Crystal  Space group  Method  Result
Sc2GeSiO7  Cm, No. 8  PBEsol  volume of the unit cell 262.8 Å³; number of formula units Z 2
MgSn4Te5 (magnesium tin telluride)  I4/m, No. 87  MACE-MPA-0 (machine-learned potential)  volume of the conventional unit cell 635.0 Å³; number of atoms in the cell 20
Nb3Al3C  Fd-3m  r²SCAN  conventional cell volume 1642 Å³; number of formula units Z 16
H2GaCl5  P1, No. 1  r2SCAN+D3(BJ)-ATM  unit cell volume 186.8 Å³; number of atoms in the cell 8
CrZr23N12 (chromium zirconium nitride)  Pmm2, No. 25  r²SCAN  unit cell volume (Z = 1) 574.2 Å³
intermetallic PdPt  P-3m1, No. 164  EAM (force field)  unit cell volume 59.74 Å³; number of atoms in the cell 4
AsSe2S3F  P1  r2SCAN+D3(BJ)  volume of the conventional unit cell (7 atoms) 169.8 Å³
SrMgInAl2  Imm2  PBEsol  volume of the conventional unit cell (10 atoms) 242.9 Å³
vacancy-ordered double perovskite PdRb2Cl6  Fm-3m, No. 225  r2SCAN+rVV10  unit cell volume 937.8 Å³; number of atoms in the cell 36
CuCoF3  P-1  r2SCAN+U  unit cell volume 940.0 Å³; number of formula units Z 16; volume per atom 11.75 Å³
Na2TaN2  P-3m1  PBEsol  unit cell volume 74.80 Å³; number of atoms in the cell 5
RbCsGeCl4  I4mm, No. 107  HSE06  cell volume (14 atoms) 470.7 Å³
ZrSr2SiO6  Fm-3m, No. 225  r²SCAN  volume of the unit cell 468.4 Å³; number of formula units Z 4
niningerite (MgS)  -  AM05  volume of the conventional unit cell (8 atoms) 142.7 Å³
CdH2F4  Fddd, No. 70  r²SCAN  conventional cell volume 574.1 Å³; number of formula units Z 8
intermetallic Nb5Pt  C2/m, No. 12  HSE06  unit cell volume 207.8 Å³; number of formula units Z 2